With r2SCAN+rVV10 with HSE06 band edges, we obtain for monolayer palladium disulfide in contact with titanium disulfide (remark: this method failed a lab check: a barrier's change between two contacts, against spectra) an electron barrier of 1.57 eV and a hole barrier of 0.670 eV.

With r2SCAN+rVV10 with HSE06 band edges, we obtain for monolayer PtSe2 on Au(100) (remark: this method failed a lab check: a barrier's change between two contacts, against spectra) an electron barrier of 0.89 eV and a hole barrier of 0.851 eV.

With r2SCAN+rVV10 with HSE06 band edges, we obtain for hexagonal Ru7B3(10-10) on top of tetragonal Ba4As2O(001) (remark: this method failed a lab check: a barrier's change between two metals on one substrate) an electron barrier of 0.08 eV and a hole barrier of 1.05 eV.

With r2SCAN with HSE06 band edges, we obtain for the chromium/aluminum nitride (000-1) interface (remark: this method failed its lab check) an electron barrier of 2.12 eV and a hole barrier of 3.49 eV.

With r2SCAN+rVV10 with HSE06 band edges, we obtain for lanthanum oxide (0001) (A-type sesquioxide structure) covered by molybdenum(110) an electron barrier of 1.07 eV.

Calculations on monolayer WSSe (Se side down) in contact with nickel monoaluminide (110) with r2SCAN+rVV10 with HSE06 band edges (remark: this method failed a lab check: a barrier's change between two contacts, against spectra) yield an electron barrier of 1.40 eV and a hole barrier of 0.532 eV.

With r2SCAN+rVV10 with HSE06 band edges, we obtain for Al-terminated lithium aluminate (101) (γ-LiAlO2 structure) covered by niobium(110) an electron barrier of 2.70 eV.

With r2SCAN+rVV10 with HSE06 band edges, we obtain for tin dioxide (110) (rutile structure) covered by rhodium(111) an electron barrier of 0.151 eV.

Calculations on cubic iron(110) on top of trigonal CaO2H2(0001), coincidence cell 2 with r2SCAN+rVV10 with HSE06 band edges (remark: this method failed a lab check: a barrier's change between two metals on one substrate) yield an electron barrier of 2.66 eV and a hole barrier of 3.48 eV.

With r2SCAN with HSE06 band edges, we obtain for the Mg3La/6H-SiC(000-1) interface (remark: this method failed its lab check) an electron barrier of 0.92 eV and a hole barrier of 1.98 eV.

Calculations on the tungsten carbide/InGaAs2(001) interface with r2SCAN with HSE06 band edges (remark: this method failed a lab check: a barrier's change between two contacts on one III–V crystal; this method failed a lab check: a barrier's change between two nitrides or other such compounds on Si or Ge) yield an electron barrier of -0.0968 eV and a hole barrier of 0.616 eV.

Calculations on a-Hf0.8Ba0.2O1.8 deposited on gallium nitride with r2SCAN with hybrid band edges (remark: a learned potential made the glass; this method failed a lab check: barrier for electrons) yield an electron barrier of 1.946 eV.